Calculated properties

Q: What does r2SCAN meta-GGA give for an ultrathin sheet of tin disulfide?
A: The orientationally averaged effective hole mass (harmonic average) is 0.470 m_e.

Q: What does DFT (PBEsol) give for Mg2C (space group Fm-3m) (-2.25% biaxial strain in the (001) plane)?
A: The orientationally averaged effective hole mass (harmonic average) is 0.683 m_e, the energy difference ΔE with respect to the unstrained lattice is 12.80 meV/atom and the average in-plane stress (tensile positive) is -7.141 GPa.